Crystal & Space group & Case & Theory & Remark & Theoretical direct gap E$_g$,dir [eV] \\
\hline
B$_2$PAs & P$\bar{4}$m2 & - & HLE17 & - & 2.109 \\
La$_2$SSeH$_2$ & P$\bar{3}$m1 & - & QSGW & - & 3.508 \\
MgCd$_2$SSe$_2$ & P3m1 & - & HSE & - & 1.780 \\
K2NiF4-type Ba$_2$SnO$_4$ & - & +1% uniaxial strain along [110] & r²SCANh+SOC & - & 4.554 \\
KBe$_4$As$_3$ & P4/mmm & - & r²SCAN0 & - & 2.474 \\
Na$_2$CdTiO$_4$ (100) & I$\bar{4}$ & 5.1 Å film & LDA & - & 2.430 \\
CaBe$_2$N$_2$ & I4/mcm & - & HSE & - & 3.787 \\
Sn$_3$TeSe$_8$ & R$\bar{3}$m & +0.75% shear strain between [11-20] and [0001] & HSE06+D3(BJ) & doubtful: the gap is so narrow that the bands may be crossed or inverted & 0.967 \\
Hf$_2$Pt$_2$TlSb & I$\bar{4}$2d & - & r²SCAN+D3(BJ) & - & 0.926 \\
Cs$_2$HfCl$_4$Br$_2$ & I4/mmm & - & DD-RSH-CAM & - & 6.731 \\
ZnAlBO4 & I-4 & +1.6% biaxial strain in the (001) plane & LDA (VWN) & - & 4.216 \\
Ga$_6$TeSe$_2$S$_3$ & P3m1 & +0.5% uniaxial strain along [1-100] & r²SCAN+D3(BJ) & - & 0.416 \\
C$_{18}$H$_{12}$Br$_4$ & P$\bar{1}$ & at 4 GPa & HSE06+D3(BJ) & - & 1.795 \\
Ga$_2$B$_2$P$_3$Sb & R3m & on the lattice of Al2B2P3Sb & HSE & - & 1.293 \\
BaTeI & Immm & - & r²SCAN0 & - & 2.823 \\
Sc$_2$O$_2$ClI & P4mm & - & HSE & - & 3.810 \\